Calculated properties

According to DFT-r2SCAN, monoclinic MgCd2TeO6 in P2_1/c has a hole mass 13° off the a-axis of 1.9 mₑ, a m_h* along b of 2.9 mₑ and a hole effective mass m_h* at 13° from the (001) normal of 5.2 mₑ.

According to r²SCAN+rVV10, monoclinic HfTeS4 in C2/m has a hole effective mass at 3° from the c axis of 0.16 mₑ, a m_h* along b of 0.43 mₑ and a m* of holes at 3° from the normal to (100) of 0.91 mₑ.

At the r²SCAN+rVV10 level, trigonal Zr3TeBr7 in P3m1 shows a hole effective mass in the ab plane of 8.9 mₑ and an effective mass of holes in the c direction of 7.6 mₑ.

At the r²SCAN+rVV10 level, monoclinic C7H13N3O3 in P2_1 shows a hole eff. mass (a direction) of 2.8 mₑ and a m_h* along b of 5.8 mₑ.

According to r²SCAN+rVV10, monoclinic Rb2TlBi in P2_1/m has a hole mass 20° off the a-axis of 0.51 mₑ, a m_h* along b of 1.3 mₑ and a hole effective mass m_h* at 20° from the (001) normal of 6.9 mₑ.

According to DFT-r2SCAN, monoclinic HoSbO4 in P2_1/c has a m_h* along b of 4.3 mₑ, a hole effective mass along a direction 10° from [101] of 5.2 mₑ and a hole effective mass along a direction 11° from [10−1] of 8.5 mₑ.

At the DFT-r2SCAN level, monoclinic Ca2(O2)Cl3 in C2/m shows an effective mass of holes in the c direction of 6.8 mₑ and a m_h* along b of 38 mₑ.

At the DFT-r2SCAN level, SrBi2O6 in P63/mcm shows a hole effective mass in the ab plane of 3.7 mₑ and an effective mass of holes in the c direction of 1.1 mₑ.

According to DFT-r2SCAN, monoclinic Sr2VN3 in C2/c has a hole mass 32° off the a-axis of 0.90 mₑ, a hole effective mass m_h* at 32° from the (001) normal of 1.6 mₑ and a m_h* along b of 4.3 mₑ.

According to DFT-r2SCAN, tetragonal NbVO5 in P4/nmm has a hole effective mass in the ab plane of 2.1 mₑ and an effective mass of holes in the c direction of 2.0 mₑ.

According to r²SCAN+U, monoclinic bismuth iron oxide in C2/c has a hole effective mass m_h* at 8° from the (001) normal of 1.2 mₑ, a hole mass 8° off the a-axis of 2.7 mₑ and a m_h* along b of 4.2 mₑ.

According to r²SCAN+U+rVV10, rhombohedral Cs3K3MnCl8 in R-3m has a hole effective mass in the ab plane of 28 mₑ.